Computed values

[r2SCAN+U] V3MoP6O24 (P1): shear modulus = 44.3 GPa, Young's modulus = 107 GPa, Poisson ratio = 0.21, density = 3.11 g/cm³, hydrostatic bulk modulus = 61.3 GPa, universal anisotropy index = 0.87
[r²SCAN] titanium platinum silicide (Ti2PtSi2) (P4/mbm): shear modulus = 103 GPa, Young's modulus = 261 GPa, Poisson ratio = 0.26, density = 7.84 g/cm³, hydrostatic bulk modulus = 178 GPa, universal anisotropy index = 0.33
[r2SCAN+rVV10] defect chalcopyrite In2ZnTe4: shear modulus = 18 GPa, Young's modulus = 45 GPa
[r²SCAN] Co4Zn (I4/m): shear modulus = 72.3 GPa, Young's modulus = 192 GPa, Poisson ratio = 0.33, density = 8.89 g/cm³, hydrostatic bulk modulus = 187 GPa, universal anisotropy index = 3.7
[r2SCAN+rVV10] barium tin antimonide (BaSnSb2) (P21/m): shear modulus = 22 GPa, Young's modulus = 55 GPa
[r2SCAN+U] V6O7F5 (P1): shear modulus = 76.0 GPa, Young's modulus = 199 GPa, Poisson ratio = 0.31, density = 4.39 g/cm³, hydrostatic bulk modulus = 166 GPa, universal anisotropy index = 1.3
[r²SCAN] intermetallic Sc6NiRh5 (Immm): shear modulus = 48.6 GPa, Young's modulus = 131 GPa, Poisson ratio = 0.35, density = 7.11 g/cm³, hydrostatic bulk modulus = 144 GPa, universal anisotropy index = 0.25
[r²SCAN] ternary skutterudite Rh2Ge3Se3: shear modulus = 68 GPa, Young's modulus = 169 GPa
[r²SCAN] Zn2SiO4 (I-42d): shear modulus = 46.7 GPa, Young's modulus = 127 GPa, Poisson ratio = 0.36, density = 4.67 g/cm³, hydrostatic bulk modulus = 149 GPa, universal anisotropy index = 0.90 [measured: Zn2SiO4 (willemite, R-3): density 4 g/cm³ (specific gravity of mineral)]
[r²SCAN] lanthanum palladium carbide (La6Pd2C) (P21/c): shear modulus = 9.8 GPa, Young's modulus = 27.2 GPa, Poisson ratio = 0.38, density = 6.66 g/cm³, hydrostatic bulk modulus = 38.3 GPa, universal anisotropy index = 3.8
[r²SCAN] Ta2CN (P63/mmc): shear modulus = 182.1 GPa, Young's modulus = 461 GPa
[r2SCAN+rVV10] InSb3O6 (Pbca): shear modulus = 35 GPa, Young's modulus = 83 GPa
[r²SCAN] SnAl3IrY3Ge (P-6): shear modulus = 67.3 GPa, Young's modulus = 163 GPa, Poisson ratio = 0.21, density = 6.51 g/cm³, hydrostatic bulk modulus = 93.7 GPa, universal anisotropy index = 0.40
[r2SCAN+U] Sr6BiFeB6O18 (R-3): shear modulus = 44.2 GPa, Young's modulus = 113 GPa, Poisson ratio = 0.28, density = 4.73 g/cm³, hydrostatic bulk modulus = 82.0 GPa, universal anisotropy index = 0.23
[r²SCAN] intermetallic Y12Ni6Ag (Im-3): shear modulus = 21.5 GPa, Young's modulus = 57.2 GPa, Poisson ratio = 0.33, density = 5.55 g/cm³, hydrostatic bulk modulus = 55.4 GPa, universal anisotropy index = 0.02
[r²SCAN] copper nickel aluminum selenide (Cu5NiAl6Se12) (Pmm2): shear modulus = 30 GPa, Young's modulus = 80 GPa
[r²SCAN] intermetallic W4Mo3 (I4/mmm): shear modulus = 147 GPa, Young's modulus = 378 GPa
[r2SCAN+rVV10] iron palladium antimonide (Fe2PdSb6) (Pnnm): shear modulus = 63 GPa, Young's modulus = 155 GPa
[r2SCAN+rVV10] intermetallic Ba5Bi3 (P63/mcm): shear modulus = 16.0 GPa, Young's modulus = 40.0 GPa, Poisson ratio = 0.25, density = 6.18 g/cm³, hydrostatic bulk modulus = 25.2 GPa, universal anisotropy index = 0.68 [measured: density 6.31 g/cm³ (Mn5Si3 type, X-ray diffraction)]
[r²SCAN] LiIrSn2 (Cmcm): shear modulus = 31 GPa, Young's modulus = 82 GPa
[r2SCAN+rVV10] MgAs2S4 (C2/m): shear modulus = 20.4 GPa, Young's modulus = 48.9 GPa, Poisson ratio = 0.20, density = 3.31 g/cm³, hydrostatic bulk modulus = 21.9 GPa, universal anisotropy index = 2.1
[r2SCAN+rVV10] PbMo2O5(SeO3)2 (P-1): shear modulus = 24 GPa, Young's modulus = 61 GPa
[r²SCAN] PrKP4O12 (P21): shear modulus = 35.4 GPa, Young's modulus = 84.9 GPa, Poisson ratio = 0.20, density = 3.28 g/cm³, hydrostatic bulk modulus = 45.9 GPa, universal anisotropy index = 0.39
[r2SCAN+rVV10] manganese titanium sulfide (MnTi2S6) (C2/m): shear modulus = 19.7 GPa, Young's modulus = 50.4 GPa, Poisson ratio = 0.28, density = 3.26 g/cm³, hydrostatic bulk modulus = 30.8 GPa, universal anisotropy index = 10